compound, symmetry, method, remark, result, observed
zvyagintsevite (PbPd₃), -, DFT (r2SCAN), -, calculated density 12.92 g/cm^3; E_hull (compound itself excluded from the hull) -63 meV per atom; E_coh 4.08 eV per atom; DOS at the Fermi level 0.18 per eV per atom, density 13.32 g/cm³ (synthetic)
Tc₅Si₃, "I4/mcm, No. 140", DFT (PBEsol), -, calculated density 9.05 g/cm^3; DOS at the Fermi level 0.87 per eV per atom, Tc5Si3 (phase not stated): density 8.968 g/cm³ (X-ray)
Be₃MgSe₄, "P4̄3m, No. 215", DFT (r2SCAN), -, calculated density 3.93 g/cm^3; E_hull (compound itself excluded from the hull) 77 meV per atom; E_coh 3.90 eV per atom, -
Al₃CuPt₃, "R3m, No. 160", DFT (r2SCAN), -, calculated density 11.81 g/cm^3; mean nearest-neighbor separation 2.580 Å; lattice parameter a 2.824 Å; lattice constant c 44.59 Å; mean distance between the platinum site and the 12 closest atoms 2.796 Å, -
AlHfBO5, P21/c, DFT (r2SCAN), -, calculated density 6.11 g/cm^3; E_hull (compound itself excluded from the hull) 56 meV per atom; E_coh 7.01 eV per atom, -
Bi₄La₂O₉, "P1, No. 1", DFT (r2SCAN), -, calculated density 7.58 g/cm^3; E_hull (compound itself excluded from the hull) 42 meV per atom; E_coh 4.94 eV per atom, -
amorphous Ge30Te37Se33, -, r²SCAN+rVV10, a learned potential made the glass, mass density (ρ) 4.841 g/cm^3; elastic modulus (E) 17.683 GPa; mean coordination 2.627; mean bond length 2.525 Å; E_form -0.062 eV per atom, -
glassy Fe₇₅Ta₁₀Co₇C₈ (at.%), -, DFT (r2SCAN), a learned potential made the glass, mass density (ρ) 8.949 g/cm^3; mean coordination 12.155; mean bond length 2.582 Å; E_form 0.167 eV per atom, -
MnCd₂Te₃, "P6₃mc, No. 186", DFT (r2SCAN), not the ground state, calculated density 5.360 g/cm^3; mean nearest-neighbor separation 2.794 Å; lattice parameter a 4.592 Å; lattice constant c 22.48 Å; mean distance between the tellurium site and the 4 closest atoms 2.812 Å, -
AlInCo₂O₆, "R3, No. 146", r²SCAN+U, -, calculated density 6.20 g/cm^3; E_hull (compound itself excluded from the hull) 104 meV per atom, -
TaTiNiO₆, "P4₂nm, No. 102", r²SCAN+U, -, calculated density 6.67 g/cm^3, -
NaBaGe, Cmcm, DFT (LDA), -, calculated density 4.01 g/cm^3; E_hull (compound itself excluded from the hull) 21 meV per atom; DOS at the Fermi level 0.41 per eV per atom, -